Simulation summary

PBEsol+DMFT gives the Co-Ni compound CoNi3 (space group R-3m, #166) an electronic heat capacity coefficient γ of 70.88 mJ/(mol K²). r2SCAN+rVV10, harmonic predicts that Tb5Te7 (space group C2/m) has a top of the phonon spectrum by r2SCAN of 171 cm⁻¹, a vibrational entropy at 298 K by r2SCAN of 554 J/(mol K), a most imaginary phonon (negative, or 0 if there is none) by r2SCAN of 0 cm⁻¹, a root-mean-square displacement of Te along one axis at 0 K by r2SCAN of 0.04 Å, a mean frequency of Te's vibrations by r2SCAN of 104 cm⁻¹ and a mean force constant of Te by r2SCAN of 92 N/m. PBEsol+DMFT gives fluorite-type CoSi2 (space group Fm-3m) (+1% biaxial strain in the (001) plane) an electronic heat capacity coefficient γ of 2.643 mJ/(mol K²). As measured, unstrained CoSi2 (Fm-3m) has a Sommerfeld coefficient of 3.69 mJ/(mol K²) (low-temperature specific heat). r2SCAN meta-GGA gives the Pd-Pt-Zn compound Pd14PtZn (space group Amm2, #38) an energy above hull of 18 meV/atom, a cohesive energy of 4.12 eV/atom, a states at Fermi level of 1.19 per eV per atom, an unenhanced Sommerfeld coefficient of 45.1 mJ/(mol K²), a density of 12.2 g/cm³ and a formation energy with spin-orbit coupling of -0.082 eV/atom. r2SCAN meta-GGA predicts that B2F2O3Pb (space group P31m, #157) has an isochoric heat capacity (50 K) of 24.0 J/(mol K), an isochoric heat capacity (100 K) of 51.2 J/(mol K), an isochoric heat capacity (200 K) of 91.2 J/(mol K), an isochoric heat capacity (298 K) of 121.6 J/(mol K), an isochoric heat capacity (600 K) of 168.8 J/(mol K) and an isochoric heat capacity (1000 K) of 187.2 J/(mol K). PBEsol+DMFT gives the Ni-Co-Pb compound Ni2CoPb (space group F-43m, #216) (same cell size and shape as Ni2CoSn) an electronic heat capacity coefficient γ of 9.204 mJ/(mol K²). r2SCAN+U gives Cr3B7O13Br (space group F-43c) an isochoric heat capacity (50 K) of 36 J/(mol K), an isochoric heat capacity (100 K) of 101 J/(mol K), an isochoric heat capacity (200 K) of 226 J/(mol K), an isochoric heat capacity (298 K) of 324 J/(mol K), an isochoric heat capacity (600 K) of 487 J/(mol K) and an isochoric heat capacity (1000 K) of 552 J/(mol K). r2SCAN meta-GGA gives the Ca-Ir-Zn compound Ca2Ir2Zn3 (space group C2/m, #12) an energy above hull of 46 meV/atom, a cohesive energy of 3.69 eV/atom, a states at Fermi level of 0.45 per eV per atom, an unenhanced Sommerfeld coefficient of 7.35 mJ/(mol K²), a density of 8.10 g/cm³ and a formation energy with spin-orbit coupling of -0.419 eV/atom. r2SCAN meta-GGA predicts that the Pd-Ag-Bi compound Pd2Ag2Bi (space group C2/m, #12) has an energy above hull of 73 meV/atom, a cohesive energy of 3.34 eV/atom, a states at Fermi level of 0.35 per eV per atom, an unenhanced Sommerfeld coefficient of 4.15 mJ/(mol K²), a density of 11.73 g/cm³ and a formation energy with spin-orbit coupling of -0.062 eV/atom. r2SCAN meta-GGA predicts that yttrium nickel aluminum silicide (Y3NiAl3Si2) (space group P-62m, #189) has an energy above hull of 0.0 meV/atom, a cohesive energy of 4.89 eV/atom, a states at Fermi level of 0.40 per eV per atom, an unenhanced Sommerfeld coefficient of 8.46 mJ/(mol K²) and a density of 4.54 g/cm³. r2SCAN meta-GGA gives scandium niobium manganese boride (Sc2NbMn5B2) (space group P4/mbm, #127) an energy above hull of 140 meV/atom, a cohesive energy of 4.54 eV/atom, a states at Fermi level of 0.52 per eV per atom, an unenhanced Sommerfeld coefficient of 12.3 mJ/(mol K²) and a density of 6.03 g/cm³. r2SCAN meta-GGA predicts that the Sr-Ag-Ga compound SrAgGa4 (space group Cmcm, #63) has an energy above hull of 147 meV/atom, a cohesive energy of 2.92 eV/atom, a states at Fermi level of 0.25 per eV per atom, an unenhanced Sommerfeld coefficient of 3.54 mJ/(mol K²) and a density of 6.38 g/cm³. PBEsol+DMFT predicts that Nb (space group Fddd, #70) has an electronic heat capacity coefficient γ of 3.034 mJ/(mol K²). In the lab, Nb (bcc, Im-3m) shows a Sommerfeld coefficient of 7.79 mJ/(mol K²). r2SCAN+rVV10 predicts that a-Si0.06C0.94 (2.103 g/cc) (remark: a learned potential made the glass) has a vibrational entropy at 300 K of 0.826 k_B per atom and a zero-point energy of 152 meV/atom. r2SCAN meta-GGA gives Sc4CoRh2Zn (space group R-3m) an energy above hull of 43 meV/atom, a cohesive energy of 4.83 eV/atom, a states at Fermi level of 0.39 per eV per atom, an unenhanced Sommerfeld coefficient of 7.44 mJ/(mol K²) and a density of 6.30 g/cm³. r2SCAN meta-GGA gives the Y-Co-Zn compound Y3Co2Zn4 (space group C2/m, #12) an energy above hull of 116 meV/atom, a cohesive energy of 3.31 eV/atom, a states at Fermi level of 0.49 per eV per atom, an unenhanced Sommerfeld coefficient of 10.53 mJ/(mol K²) and a density of 6.18 g/cm³. PBEsol+DMFT gives the Cr-Ir compound Cr5Ir (space group P4/mmm, #123) (-3% isotropic strain within the (001) plane) an electronic heat capacity coefficient γ of 18.732 mJ/(mol K²). r2SCAN meta-GGA gives Mg3TiPt4 (space group Pmma) an energy above hull of 5 meV/atom, a cohesive energy of 5.00 eV/atom, a states at Fermi level of 0.36 per eV per atom, an unenhanced Sommerfeld coefficient of 6.72 mJ/(mol K²), a density of 12.06 g/cm³ and a formation energy with spin-orbit coupling of -0.906 eV/atom. r2SCAN+rVV10, quasi-harmonic to first order, at constant pressure, with the electrons' part, if any gives Ba2Ta4Se3S5 (space group Pm) a heat capacity at constant pressure at 300 K by r2SCAN of 319 J/(mol K). a learned potential, harmonic, on a structure that the potential relaxed and DFT didn't gives CaCrP2O7 (space group P21/c) (element: Ca) a ratio of the lowest phonon gap's upper edge to its lower (1 if there is no gap) by a learned potential of 1.03, a zero-point energy by a learned potential of 92.4 meV per atom, a vibrational entropy at 298 K by a learned potential of 178 J/(mol K) and a mean frequency of Ca's vibrations by a learned potential of 190 cm⁻¹. r2SCAN+DMFT at 600 K with a fixed double counting predicts that YVSi (space group Pnma) (double counting: fixed, bands: r2scan, kelvin: 600) has a magnetic ions' share of the states at the poorer edge of the gap by DMFT, taken as 0 if there is no gap or a wide band sets it of 0.00 % and an electronic heat capacity coefficient by DMFT of 16.2 mJ/(mol K²). r2SCAN meta-GGA gives Cu2In2NiPdZr2 (space group P-4m2, #115) an energy above hull of 4 meV/atom, a cohesive energy of 4.54 eV/atom, a states at Fermi level of 0.37 per eV per atom, an unenhanced Sommerfeld coefficient of 6.96 mJ/(mol K²) and a density of 8.88 g/cm³. r2SCAN+rVV10 predicts that barium telluride (BaTe3) (space group Pmm2, #25) has an energy above hull of 66 meV/atom, a cohesive energy of 3.45 eV/atom, a states at Fermi level of 0.18 per eV per atom, an unenhanced Sommerfeld coefficient of 1.68 mJ/(mol K²), a density of 5.80 g/cm³ and a formation energy with spin-orbit coupling of -1.015 eV/atom. r2SCAN meta-GGA gives manganese platinum nitride (Mn7PtN2) (space group P4/mmm, #123) an energy above hull of 8 meV/atom, a cohesive energy of 4.27 eV/atom, a states at Fermi level of 0.50 per eV per atom, an unenhanced Sommerfeld coefficient of 11.7 mJ/(mol K²), a density of 7.99 g/cm³ and a formation energy with spin-orbit coupling of -0.475 eV/atom.